First-principles data

crystal & symmetry & method & result \\
\hline
LaSb$_2$ & Cmmm & vdW-DF2 & density of states within about 0.2 eV of the Fermi energy 0.541 states/eV per atom \\
Cr$_2$Ti$_3$NbP$_6$O$_{24}$ & P1 & r2SCAN+U & average Bader volume per Cr atom 12.2 Å³; average Bader volume per Ti atom 8.1 Å³; average Bader volume per Nb atom 9.1 Å³; average Bader volume per P atom 2.8 Å³; average Bader volume per O atom 15.6 Å³ \\